First-principles data

formula, space group, system, functional, result
KCu4In4, I4/m, element: K, "a learned potential, harmonic, on a structure that the potential relaxed and DFT didn't", "minimum optical mode frequency at Γ from a machine-learning force field (MLFF, imaginary modes negative) 47 cm^-1; maximum phonon frequency at Γ from a machine-learned interatomic potential (no NAC) 217 cm^-1; phonon ω_min over cell-doubling q (ML potential, < 0 if imaginary) 19 cm^-1; MLIP minimum phonon frequency ω_min (negative if imaginary, otherwise 0) 0 cm^-1; maximum phonon frequency (machine-learning potential) 232 cm^-1; average phonon frequency from a machine-learning interatomic potential 113 cm^-1"
KBeCl₃, R3m, -, "PET-MAD, harmonic (on a structure that the potential relaxed and DFT didn't)", "minimum optical mode frequency at Γ from a machine-learning force field (MLFF, imaginary modes negative) 26 cm^-1; maximum phonon frequency at Γ from a machine-learned interatomic potential (no NAC) 715 cm^-1; phonon ω_min over cell-doubling q (ML potential, < 0 if imaginary) -54 cm^-1; MLIP minimum phonon frequency ω_min (negative if imaginary, otherwise 0) -54 cm^-1; maximum phonon frequency (machine-learning potential) 762 cm^-1"
ThWN₃, Pm3̄m, -, "PET-MAD, harmonic, on a structure that the potential relaxed and DFT didn't", "minimum optical mode frequency at Γ from a machine-learning force field (MLFF, imaginary modes negative) -65 cm^-1; maximum phonon frequency at Γ from a machine-learned interatomic potential (no NAC) 754 cm^-1; phonon ω_min over cell-doubling q (ML potential, < 0 if imaginary) -278 cm^-1; MLIP minimum phonon frequency ω_min (negative if imaginary, otherwise 0) -278 cm^-1; maximum phonon frequency (machine-learning potential) 982 cm^-1"
AgGd3O6, P-1, -, "PET-OMat, harmonic (on a structure that the potential relaxed and DFT didn't)", "minimum optical mode frequency at Γ from a machine-learning force field (MLFF, imaginary modes negative) 74 cm^-1; maximum phonon frequency at Γ from a machine-learned interatomic potential (no NAC) 569 cm^-1; phonon ω_min over cell-doubling q (ML potential, < 0 if imaginary) 30 cm^-1; MLIP minimum phonon frequency ω_min (negative if imaginary, otherwise 0) 0 cm^-1; maximum phonon frequency (machine-learning potential) 595 cm^-1; average phonon frequency from a machine-learning interatomic potential 280 cm^-1"
Li₂NiSi, F4̄3m, element: Si, "a learned potential, harmonic, on a structure that the potential relaxed and DFT didn't", "minimum optical mode frequency at Γ from a machine-learning force field (MLFF, imaginary modes negative) 227 cm^-1; maximum phonon frequency at Γ from a machine-learned interatomic potential (no NAC) 504 cm^-1; phonon ω_min over cell-doubling q (ML potential, < 0 if imaginary) 129 cm^-1; MLIP minimum phonon frequency ω_min (negative if imaginary, otherwise 0) 0 cm^-1; maximum phonon frequency (machine-learning potential) 520 cm^-1; average phonon frequency from a machine-learning interatomic potential 307 cm^-1"
Ba₂BC₂N₂(CN), R3m, -, "a learned potential, harmonic, on a structure that the potential relaxed and DFT didn't", "minimum optical mode frequency at Γ from a machine-learning force field (MLFF, imaginary modes negative) -109 cm^-1; maximum phonon frequency at Γ from a machine-learned interatomic potential (no NAC) 2096 cm^-1; phonon ω_min over cell-doubling q (ML potential, < 0 if imaginary) -101 cm^-1; MLIP minimum phonon frequency ω_min (negative if imaginary, otherwise 0) -109 cm^-1; maximum phonon frequency (machine-learning potential) 2096 cm^-1"
HfNiH₃, Cmcm, element: H, "PET-MAD, harmonic (on a structure that the potential relaxed and DFT didn't)", "minimum optical mode frequency at Γ from a machine-learning force field (MLFF, imaginary modes negative) 85 cm^-1; maximum phonon frequency at Γ from a machine-learned interatomic potential (no NAC) 1333 cm^-1; phonon ω_min over cell-doubling q (ML potential, < 0 if imaginary) 55 cm^-1; MLIP minimum phonon frequency ω_min (negative if imaginary, otherwise 0) 0 cm^-1; maximum phonon frequency (machine-learning potential) 1341 cm^-1; average phonon frequency from a machine-learning interatomic potential 660 cm^-1"
Ba₂VO₃F₃, Cm, -, "PET-MAD, harmonic (on a structure that the potential relaxed and DFT didn't)", "minimum optical mode frequency at Γ from a machine-learning force field (MLFF, imaginary modes negative) 84 cm^-1; maximum phonon frequency at Γ from a machine-learned interatomic potential (no NAC) 884 cm^-1; phonon ω_min over cell-doubling q (ML potential, < 0 if imaginary) 25 cm^-1; MLIP minimum phonon frequency ω_min (negative if imaginary, otherwise 0) 0 cm^-1; maximum phonon frequency (machine-learning potential) 935 cm^-1; average phonon frequency from a machine-learning interatomic potential 288 cm^-1"
ordered Cs₀.₂Rb₀.₈Br, C2/m, -, "PET-MAD, harmonic (on a structure that the potential relaxed and DFT didn't)", "minimum optical mode frequency at Γ from a machine-learning force field (MLFF, imaginary modes negative) 19 cm^-1; maximum phonon frequency at Γ from a machine-learned interatomic potential (no NAC) 105 cm^-1; phonon ω_min over cell-doubling q (ML potential, < 0 if imaginary) 10 cm^-1; MLIP minimum phonon frequency ω_min (negative if imaginary, otherwise 0) 0 cm^-1; maximum phonon frequency (machine-learning potential) 118 cm^-1; average phonon frequency from a machine-learning interatomic potential 66 cm^-1"
SrHg₂ZnTe₄, I4̄2m, element: Sr, "a learned potential, harmonic, on a structure that the potential relaxed and DFT didn't", "minimum optical mode frequency at Γ from a machine-learning force field (MLFF, imaginary modes negative) 15 cm^-1; maximum phonon frequency at Γ from a machine-learned interatomic potential (no NAC) 184 cm^-1; phonon ω_min over cell-doubling q (ML potential, < 0 if imaginary) -13 cm^-1; MLIP minimum phonon frequency ω_min (negative if imaginary, otherwise 0) -14 cm^-1; maximum phonon frequency (machine-learning potential) 194 cm^-1"
Zr₃ReIn₂, P4/mmm, -, "PET-OMAD, harmonic (on a structure that the potential relaxed and DFT didn't)", "minimum optical mode frequency at Γ from a machine-learning force field (MLFF, imaginary modes negative) 77 cm^-1; maximum phonon frequency at Γ from a machine-learned interatomic potential (no NAC) 234 cm^-1; phonon ω_min over cell-doubling q (ML potential, < 0 if imaginary) 38 cm^-1; MLIP minimum phonon frequency ω_min (negative if imaginary, otherwise 0) 0 cm^-1; maximum phonon frequency (machine-learning potential) 234 cm^-1; average phonon frequency from a machine-learning interatomic potential 140 cm^-1"
Re₆Sn₃As₁₁, R3m, element: Sn, "a learned potential, harmonic, on a structure that the potential relaxed and DFT didn't", "minimum optical mode frequency at Γ from a machine-learning force field (MLFF, imaginary modes negative) 82 cm^-1; maximum phonon frequency at Γ from a machine-learned interatomic potential (no NAC) 268 cm^-1; phonon ω_min over cell-doubling q (ML potential, < 0 if imaginary) 70 cm^-1; MLIP minimum phonon frequency ω_min (negative if imaginary, otherwise 0) 0 cm^-1; maximum phonon frequency (machine-learning potential) 277 cm^-1; average phonon frequency from a machine-learning interatomic potential 184 cm^-1"
Ca₂MgGe₂O₇, P4̄2₁m, -, "a learned potential, harmonic, on a structure that the potential relaxed and DFT didn't", "minimum optical mode frequency at Γ from a machine-learning force field (MLFF, imaginary modes negative) -75 cm^-1; maximum phonon frequency at Γ from a machine-learned interatomic potential (no NAC) 895 cm^-1; phonon ω_min over cell-doubling q (ML potential, < 0 if imaginary) -76 cm^-1; MLIP minimum phonon frequency ω_min (negative if imaginary, otherwise 0) -77 cm^-1; maximum phonon frequency (machine-learning potential) 906 cm^-1"
LaNi₄Sb₄, Cmcm, element: La, "a learned potential, harmonic, on a structure that the potential relaxed and DFT didn't", "minimum optical mode frequency at Γ from a machine-learning force field (MLFF, imaginary modes negative) 25 cm^-1; maximum phonon frequency at Γ from a machine-learned interatomic potential (no NAC) 267 cm^-1; phonon ω_min over cell-doubling q (ML potential, < 0 if imaginary) 22 cm^-1; MLIP minimum phonon frequency ω_min (negative if imaginary, otherwise 0) 0 cm^-1; maximum phonon frequency (machine-learning potential) 267 cm^-1; average phonon frequency from a machine-learning interatomic potential 137 cm^-1"
Mo₇O(P₂O₇)₆, P1, -, "a learned potential, harmonic, on a structure that the potential relaxed and DFT didn't", "minimum optical mode frequency at Γ from a machine-learning force field (MLFF, imaginary modes negative) 57 cm^-1; maximum phonon frequency at Γ from a machine-learned interatomic potential (no NAC) 1252 cm^-1; phonon ω_min over cell-doubling q (ML potential, < 0 if imaginary) 32 cm^-1; MLIP minimum phonon frequency ω_min (negative if imaginary, otherwise 0) 0 cm^-1; maximum phonon frequency (machine-learning potential) 1253 cm^-1; average phonon frequency from a machine-learning interatomic potential 520 cm^-1"
K₂W₄O₁₃, P6, -, "a learned potential, harmonic, on a structure that the potential relaxed and DFT didn't", "minimum optical mode frequency at Γ from a machine-learning force field (MLFF, imaginary modes negative) 31 cm^-1; maximum phonon frequency at Γ from a machine-learned interatomic potential (no NAC) 1008 cm^-1; phonon ω_min over cell-doubling q (ML potential, < 0 if imaginary) -54 cm^-1; MLIP minimum phonon frequency ω_min (negative if imaginary, otherwise 0) -54 cm^-1; maximum phonon frequency (machine-learning potential) 1052 cm^-1"